With PBE0, we obtain for a germanium-for-phosphorus substitution (site 3 of 7) in Al4 As1 Ga4 P7 in #156 (14.3% Ge) (remark: doubtful) a total magnetic moment per cell of 0.000 μB and a largest on-site spin moment of 0.000 μB.
With DFT-PBE, we obtain for Be2PN3 in Cc a bulk modulus K of 217 GPa.
With a learned potential, Reuss's bound at 300 K, on a structure that the potential relaxed and DFT didn't, we obtain for δ-Ni5Ga3 a K_R (300 K, MLIP) of 160 GPa.
With DFT-PBE, we obtain for F–Si(O)(O)–CH2–Si–CH3 dimers under +1% strain a sum of the strain and steric energies of 0.99 eV per dimer.
With r²SCAN, from the optical spectrum, we obtain for YNiP in P63/mmc a plasma frequency of the Drude term of 3.92 eV.
With hybrid DFT (HSE06), we obtain for Sb2 Se2 Te1 in #166 a calculated direct gap E_g^dir of 0.60 eV.
Calculations on a (001)-oriented Br2 O1 Ti1 surface in #5 with r²SCAN+rVV10 yield a surface formation energy of 0.1 J m-2.
With r²SCAN+rVV10, we obtain for B2 O3 in #5 (remark: without LO-TO splitting) a highest phonon wavenumber at q = 0 (without LO–TO splitting) of 1522 cm^-1.
With PBEsol on HSE06 bands+SOC, we obtain for zinc-blende BP a direction-averaged μ_e at 300 K of 1388 cm2/V·s, a μ_e along the stress axis at 300 K of 1388 cm2/V·s, a μ_n (⊥ stress, avg., 300 K) of 1388 cm2/V·s, a one-third of the trace of the hole mobility tensor at 300 K of 1014 cm2/V·s, a hole mobility along the stress direction at 300 K of 1014 cm2/V·s and an average hole mobility perpendicular to the stress at 300 K of 1014 cm2/V·s. Experiment gives it an electron mobility of 120 cm²/(V s) (zincblende) and a hole mobility of 70 cm²/(V s) (300 K).
With DFT-PBEsol, we obtain for Ag2 Pt1 in #164 an electronic DOS in a window of about ±0.2 eV centered on the Fermi energy of 0.348 states/eV per atom, a ⟨v_F⟩ of 9.026 10⁵ m/s, a direction-averaged Drude plasma frequency of 7.032 eV, a Drude ħω_p (ab-plane component) of 7.532 eV, a ħω_p,c of 5.904 eV and a product of resistivity and electron mean free path, averaged over directions of 9.375 10⁻¹⁶ Ω m².
Calculations on C1 F1 La1 in #12 with r²SCAN+rVV10 yield a mass density of 5.74 g/cc, an E_coh of 6.52 eV per atom and an electronic density of states at the Fermi level N(E_F) of 0.27 per eV per atom.
Calculations on B2 O4 Pb1 in #148 with r²SCAN, of the electrons alone, at long wavelengths yield a RI of 1.843 and a birefringence Δn of 0.123.
With DFT-PBEsol, we obtain for NaAlF4 in C2 (remark: without LO-TO splitting) a highest phonon wavenumber at q = 0 (without LO–TO splitting) of 676 cm^-1.
With DFT (r2SCAN), we obtain for O3 U1 in #225 an enthalpy of formation of -2.5 eV per atom. When O3 U1 (orthorhombic) is measured, the formation enthalpy is -1263.6 kJ/mol.
With DFT (LDA), we obtain for a (0001)-oriented Bi3 Pt2 Sb1 surface in #148 (4.0 Å film) (remark: doubtful: it includes the strain energy of another functional's geometry) a surface formation energy of 0.7 J m-2.
Calculations on Be1 Hg1 S2 in #115 with DFT-PBEsol yield a volume of 19 Å^3/atom.
Calculations on Ga1 Nd3 O6 in #36 with r²SCAN, for one domain at 0 K yield a magnitude of the longitudinal piezoelectric coefficient d_33 along c of 0.8 pC/N.
With DFT-PBEsol, we obtain for Cd4HgSe5 in Imm2 a G_VRH of 15.22 GPa and a Hill-averaged Young's modulus of 41.58 GPa.
Calculations on Li2 Mo2 N4 Zn1 in #186 with DFT-PBEsol yield a volume of 9 Å^3/atom.
Calculations on a sheet of AlP with DFT (LDA) yield a CBM depth below vacuum of 3.2 eV.
With DFT (r2SCAN), we obtain for Ra2AcTaO6 in C2/m a mass density of 9.14 g/cc, a signed distance to the hull of all other phases (positive above) of -17 meV/atom and an E_coh of 6.42 eV per atom.
Calculations on Li1 Y1 Zn4 in #65 with DFT-PBEsol yield a net magnetic moment μ of 0.0 Bohr magnetons per atom.
Calculations on Au1 Mn1 in #129 with DFT (r2SCAN) yield a mass density of 12.75 g/cc, a signed distance to the hull of all other phases (positive above) of 40 meV/atom, an E_coh of 3.63 eV per atom and an electronic density of states at the Fermi level N(E_F) of 0.35 per eV per atom.
Calculations on a 2D sheet of 3R graphite (C) (1 layer) with rev-vdW-DF2 yield a cleaving energy of 0.4 J m-2.